Computed values

compound & symmetry & case & theory & remark & result & experiment \\
\hline
orthorhombic Pt2In2Ga & Immm, #71 & - & r2SCAN meta-GGA & - & elastic stiffness constant C44 19.4 GPa; elastic stiffness constant C55 35.0 GPa; elastic stiffness constant C66 34.0 GPa & - \\
rhombohedral potassium ytterbium selenide & R-3m, #166 & - & r²SCAN+rVV10 & - & net magnetic moment μ 0.00 μ_B/atom & - \\
orthorhombic ordered Ga0.5Al0.5N & Pmc21, #26 & electron transport & PBEsol on HSE06 bands & - & energy of the highest-frequency phonon mode 105 meV & - \\
monoclinic Ti2CrMn2Fe & C2/m, #12 & - & EV93 & doubtful & net magnetic moment μ 0.51 μ_B/atom & - \\
monoclinic Eu2SiSe4 & P21/m, #11 & - & r²SCAN+rVV10 & - & net magnetic moment μ 2.00 μ_B/atom & - \\
hexagonal YAuAl & P-62m, #189 & - & r2SCAN meta-GGA & - & calculated Eg 0.00 eV & - \\
Ca5Co2N6 & C2/c & - & r2SCAN meta-GGA & - & conduction-band density-of-states effective mass 7.3 mₑ; effective density of states for electrons at T = 300 K 5e+20 cm^-3; separation between the lowest conduction band and the next one of the same spin 0.00 eV; mh* 3.0 mₑ; density-of-states mass md* for holes 3.1 mₑ; valence band effective density of states Nv at 300 K 1.4e+20 cm^-3 & - \\
TiNbWAl & P4mm & at 7.5 GPa & HISS+SOC & - & atomic volume 15.7 A^3/atom & - \\
α-SnO & P4/nmm & Ga on Sn's site next to N on O's site & r2SCAN meta-GGA & - & binding energy Eb (isolated defects minus complex) for Ga_Sn^{-} + N_O^{-} ⇌ (Ga_Sn–N_O)^{2-} -0.31 eV & - \\
amorphous Ta71Si24Al5 oxide & - & - & r²SCAN+rVV10 & a learned potential made the glass & average BEC of Al 3.19 e; average BEC of O -2.21 e; average BEC of Si 3.82 e; average BEC of Ta 5.75 e & - \\
monoclinic Zr2AuGa2 & C2/m, #12 & - & r2SCAN meta-GGA & - & Drude plasma frequency 3.20 eV; square root of the mean-square Fermi velocity 4.62 ×10⁵ m/s; ρ0λ product 22.8 ×10⁻¹⁶ Ω m²; minimum unscreened plasma frequency 2.84 eV; largest principal value of ωp 3.80 eV; resistivity–mean free path product along the best axis 16.2 ×10⁻¹⁶ Ω m² & - \\
α-tin(II) selenide & Pnma, #62 & absolute temperature 300 K & r²SCAN+rVV10 & - & median mean free path of heat carriers 13 nm; median velocity of the phonons responsible for heat conduction 1.4 km s⁻¹; median lifetime of the phonons responsible for heat conduction 9.1 ps & - \\
tetragonal molybdenum monoboride & - & +3% strain along [001], no Poisson relaxation & r²SCAN+rVV10+SOC & - & calculated Eg 0.00 eV & unstrained MoB (α, I41/amd): band gap 0 eV (metallic, no gap) \\
triclinic Rb6CuSi2O8 & P-1, #2 & - & r²SCAN+U & - & E above hull 0.0 meV per atom; theoretical density 3.91 g/cm3 & - \\
tetragonal Cs2ReBr2Cl4 & I4/mmm, #139 & - & r²SCAN+rVV10 & - & hole effective mass in the ab plane 3.3 mₑ; mh* (∥ c) 46 mₑ & - \\
tetragonal CaPd3B & P4mm, #99 & strained +3% in shear between [001] and [110] & DFT (PBEsol) & - & min. optical phonon freq. at Γ (imag. as negative) 114.3 cm-1 & - \\